Task: estimate the r²SCAN result for trigonal Ba3SrSn2O6 (P-3m1).
Answer: mean electronic permittivity 4.41

Task: estimate the r2SCAN+rVV10 and r2SCAN result for Hf2Sb2S7 (Imm2).
Answer: mean electronic permittivity 8.36